Q: What does r²SCAN give for Y6TeO12 (R-3) (at 600 K)?
A: The lattice thermal conductivity within one 100 nm grain (a) is 2.5 W/(m K), the lattice thermal conductivity within one 100 nm grain (b) is 2.5 W/(m K) and the lattice thermal conductivity within one 100 nm grain (c) is 3.0 W/(m K).

Q: What does r2SCAN+U+rVV10 give for the (112) Rb3Mn2Cl7 surface (I4/mmm) (top layer a half layer of Cl, then Cl, Rb, a half layer of Cl and Mn)?
A: The outer atoms move out from slab middle (Cl) is -0.17 Å.

Q: What does r²SCAN give for YRuPtSi2 (I-4m2) (remark: metallic, and in good metals electrons carry most of the heat)?
A: The bulk over shear modulus is 1.67, the longitudinal sound speed is 5.89 km/s, the transverse sound speed is 3.40 km/s, the mean sound speed is 3.77 km/s, the Debye temperature is 441 K and the minimum lattice thermal conductivity is 1.1 W/(m K).

Q: What does r²SCAN give for KNaSmTaO5 (P4/nmm)?
A: The field gradient Vzz (K) is 2.07 ×10²¹ V/m², the field gradient's asymmetry (K) is 0.00, the quadrupole coupling size (K) is 3.02 MHz, the highest NQR line (K) is 1.51 MHz, the field gradient Vzz (Na) is 0.72 ×10²¹ V/m² and the field gradient's asymmetry (Na) is 0.00.

Task: estimate the HSE06 result for MnP2O8 (C2/c).
Answer: theoretical least direct gap 3.37 eV

Task: estimate the r2SCAN+U result for Sr3Mn2O6 (R-3c).
Answer: site moments (O) 0.04 μB

Q: What does r²SCAN give for MgZn2As2 (P-3m1) (300 K)?
A: The frequency below which heat is carried in 100 nm grains (50%) is 59 cm-1 and the frequency below which heat is carried in 100 nm grains (90%) is 129 cm-1.

Task: estimate the r²SCAN result for BaMg5In7 (Imm2).
Answer: states at the Fermi level 0.36 per eV per atom